At the r²SCAN level, BaY₂ZnO₅ in Pnma (at 600 K) shows a lattice thermal conductivity within one 100 nm grain (a) of 1.7 W/(m K), a lattice thermal conductivity within one 100 nm grain (b) of 2.1 W/(m K) and a lattice thermal conductivity within one 100 nm grain (c) of 1.6 W/(m K).
According to r2SCAN+U, MgMnO3 in Pnma (at 300 K) has a lattice thermal conductivity within one 100 nm grain (a) of 5.2 W/(m K), a lattice thermal conductivity within one 100 nm grain (b) of 5.5 W/(m K) and a lattice thermal conductivity within one 100 nm grain (c) of 4.7 W/(m K).